CrIr2Zn2 in No. 139
functional: r2SCAN
chromium 3d density of states at the Fermi energy per eV per chromium atom: 0.65
iridium 5d density of states at the Fermi energy per eV per iridium atom: 0.27
zinc 3d density of states at the Fermi energy per eV per zinc atom: 0.005

HfTi5Sn3 in No. 193
functional: r2SCAN
hafnium 5d density of states at the Fermi energy per eV per hafnium atom: 0.14
titanium 3d density of states at the Fermi energy per eV per titanium atom: 0.13
tin 5s density of states at the Fermi energy per eV per tin atom: 0.002
tin 5p density of states at the Fermi energy per eV per tin atom: 0.015

Mg4PtZn2 in No. 166
functional: r2SCAN
platinum 5d density of states at the Fermi energy per eV per platinum atom: 0.20
zinc 3d density of states at the Fermi energy per eV per zinc atom: 0.003

Cs2Rb3SrBr6 in C2/m
functional: r2SCAN+rVV10
strontium 4d density of states at the Fermi energy per eV per strontium atom: 0.30
bromine 4p density of states at the Fermi energy per eV per bromine atom: 0.018

Ba2RhC2 in P-3m1
functional: r2SCAN
barium 5d density of states at the Fermi energy per eV per barium atom: 1.16
rhodium 4d density of states at the Fermi energy per eV per rhodium atom: 0.34
carbon 2p density of states at the Fermi energy per eV per carbon atom: 0.24

NiPt5Zn2 in No. 55
functional: r2SCAN
nickel 3d density of states at the Fermi energy per eV per nickel atom: 1.00
platinum 5d density of states at the Fermi energy per eV per platinum atom: 0.63
zinc 3d density of states at the Fermi energy per eV per zinc atom: 0.022

BaIn4 in No. 139
functional: r2SCAN
barium 5d density of states at the Fermi energy per eV per barium atom: 0.16
indium 5s density of states at the Fermi energy per eV per indium atom: 0.031
indium 5p density of states at the Fermi energy per eV per indium atom: 0.16

UAuGe in No. 194
functional: r2SCAN
uranium 6d density of states at the Fermi energy per eV per uranium atom: 0.85
uranium 5f density of states at the Fermi energy per eV per uranium atom: 1.24
gold 5d density of states at the Fermi energy per eV per gold atom: 0.13
germanium 4s density of states at the Fermi energy per eV per germanium atom: 0.017
germanium 4p density of states at the Fermi energy per eV per germanium atom: 0.26